First-principles data

- MgCdO2 (space group R-3m): r2SCAN root-mean-square displacement of Mg along one axis at 298 K 0.073 Å, root-mean-square displacement of Cd along one axis at 298 K 0.070 Å, root-mean-square displacement of O along one axis at 298 K 0.075 Å
- silver gold selenide AgAuSe (space group No. 4): r2SCAN+rVV10 root-mean-square displacement of Ag along one axis at 298 K 0.158 Å, root-mean-square displacement of Au along one axis at 298 K 0.136 Å, root-mean-square displacement of Se along one axis at 298 K 0.133 Å
- double perovskite MoYSr₂O₆: r2SCAN+U root-mean-square displacement of Sr along one axis at 298 K 0.090 Å, root-mean-square displacement of Y along one axis at 298 K 0.064 Å, root-mean-square displacement of Mo along one axis at 298 K 0.057 Å, root-mean-square displacement of O along one axis at 298 K 0.093 Å
- KCdZn₂B₂O₆F (space group No. 163): r2SCAN root-mean-square displacement of K along one axis at 298 K 0.135 Å, root-mean-square displacement of Cd along one axis at 298 K 0.087 Å, root-mean-square displacement of Zn along one axis at 298 K 0.089 Å, root-mean-square displacement of B along one axis at 298 K 0.085 Å, root-mean-square displacement of O along one axis at 298 K 0.104 Å, root-mean-square displacement of F along one axis at 298 K 0.160 Å
- PrKSiSe₄ (space group No. 4): r2SCAN+rVV10 root-mean-square displacement of K along one axis at 298 K 0.172 Å, root-mean-square displacement of Pr along one axis at 298 K 0.115 Å, root-mean-square displacement of Si along one axis at 298 K 0.111 Å, root-mean-square displacement of Se along one axis at 298 K 0.126 Å
- magnesium chromium vanadium sulfide Mg₂Cr₃VS₈ (space group No. 166): r2SCAN root-mean-square displacement of Mg along one axis at 298 K 0.095 Å, root-mean-square displacement of Cr along one axis at 298 K 0.081 Å, root-mean-square displacement of V along one axis at 298 K 0.087 Å, root-mean-square displacement of S along one axis at 298 K 0.088 Å
- ZrSn2 (space group Fddd): r2SCAN root-mean-square displacement of Zr along one axis at 298 K 0.072 Å, root-mean-square displacement of Sn along one axis at 298 K 0.081 Å
- Sc5Hf3N8 (space group R-3m): r2SCAN root-mean-square displacement of Sc along one axis at 298 K 0.054 Å, root-mean-square displacement of Hf along one axis at 298 K 0.049 Å, root-mean-square displacement of N along one axis at 298 K 0.059 Å
- barium iridium tantalum oxide Ba₂IrTaO₆ (space group No. 225): r2SCAN root-mean-square displacement of Ba along one axis at 298 K 0.072 Å, root-mean-square displacement of Ir along one axis at 298 K 0.046 Å, root-mean-square displacement of Ta along one axis at 298 K 0.051 Å, root-mean-square displacement of O along one axis at 298 K 0.077 Å
- 3R-CaSi2 (space group R-3m): r2SCAN root-mean-square displacement of Ca along one axis at 298 K 0.090 Å, root-mean-square displacement of Si along one axis at 298 K 0.082 Å
- chromium hafnium sulfide Cr₂HfS₄ (space group No. 12): r2SCAN root-mean-square displacement of Cr along one axis at 298 K 0.083 Å, root-mean-square displacement of Hf along one axis at 298 K 0.075 Å, root-mean-square displacement of S along one axis at 298 K 0.085 Å
- manganese palladium oxide MnPd₃O₈ (space group No. 166): r2SCAN root-mean-square displacement of Mn along one axis at 298 K 0.065 Å, root-mean-square displacement of Pd along one axis at 298 K 0.061 Å, root-mean-square displacement of O along one axis at 298 K 0.075 Å